Computed values

Zn2SSe [P3m1, No. 156], under biaxial strain of +0.8% in the (0001) plane; HSE06@PBE; computed band gap 2.6 eV
HfMnCsAsS2 [Cmcm, No. 63]; DFT-HSE06; computed band gap 0.9 eV
scandium gallium nitride ScGaN2 [P3m1, No. 156]; GW (G0W0@PBE); computed band gap 3.1 eV
BAl2As3 [P3m1, No. 156]; GW (G0W0@PBE); computed band gap 1.1 eV
w-AlN, ε_biax = +1% in the (10-10) plane, all other strains zero; GLLB-SC; computed band gap 6.3 eV [experiment: unstrained AlN (wurtzite, P63mc): band gap = 6.3 eV (298 K)]
lithium barium vanadium oxide LiBaVO4 [I-4, No. 82]; DFT-HSE06; computed band gap 5.5 eV
CsTbZnSe3 [Cmcm]; GW (G0W0@r2SCAN) (remark: 4f levels left out); computed band gap 3.8 eV
vanadium nickel silicide VNiSi [F-43m, No. 216], in the TaNiSi lattice; DFT-r2SCAN; computed band gap 0.0 eV
tantalum tungsten boride TaW3B4 [Amm2, No. 38]; DFT-r2SCAN; computed band gap 0.0 eV
Al4AsP3 [P-43m]; DFT-PBEsol; computed band gap 1.1 eV
Cd2InAsTe [R3m]; r2SCANh; computed band gap 0.7 eV
intermetallic Ta2RhCu [I4/mmm, No. 139]; DFT-PBEsol; computed band gap 0.0 eV
Mg2PI [R-3m]; DFT-HSE06; computed band gap 3.0 eV
SnZrSrBaO6 [F-43m, No. 216]; revTPSS; computed band gap 4.5 eV
antifluorite Na2O; DFT-HSE06; computed band gap 3.4 eV
LaAg(IO3)4 [Cc]; DFT-HSE06; computed band gap 4.0 eV